Calculated properties

compound & symmetry & method & result \\
\hline
ZrTiZn4 & Pmmm & r2SCAN & mean Bader charge (Zr) 1.28 e; mean Bader charge (Ti) 1.22 e; mean Bader charge (Zn) -0.63 e \\
Tl$_{2}$ThSe$_{3}$ & C2/m, no. 12 & r²SCAN+rVV10 & mean Bader charge (Tl) 0.55 e; mean Bader charge (Th) 2.22 e; mean Bader charge (Se) -1.10 e \\
CaAuSb & R3m, no. 160 & r²SCAN+rVV10 & mean Bader charge (Ca) 1.44 e; mean Bader charge (Au) -0.99 e; mean Bader charge (Sb) -0.45 e \\
YAgAl$_{3}$ & I$\bar{4}$m2, no. 119 & r2SCAN & mean Bader charge (Y) 1.60 e; mean Bader charge (Ag) -1.55 e \\
SrYbAl$_{3}$O$_{7}$ & Cmm2, no. 35 & r2SCAN & mean Bader charge (Sr) 1.65 e; mean Bader charge (Yb) 2.21 e; mean Bader charge (Al) 2.55 e; mean Bader charge (O) -1.65 e \\
Cs$_{2}$OsO$_{2}$Br$_{4}$ & I4/mmm, no. 139 & r²SCAN+rVV10 & mean Bader charge (Cs) 0.86 e; mean Bader charge (Os) 1.91 e; mean Bader charge (O) -0.82 e; mean Bader charge (Br) -0.50 e \\
BiGa2Al(BO3)4 & C2 & r2SCAN & mean Bader charge (Bi) 2.08 e; mean Bader charge (Ga) 2.09 e; mean Bader charge (Al) 2.61 e; mean Bader charge (B) 2.43 e; mean Bader charge (O) -1.55 e \\
Ca$_{2}$Pt$_{3}$Ga$_{4}$Ge & P$\bar{4}$m2, no. 115 & r2SCAN & mean Bader charge (Ca) 1.45 e; mean Bader charge (Pt) -1.41 e; mean Bader charge (Ga) 0.40 e; mean Bader charge (Ge) -0.30 e \\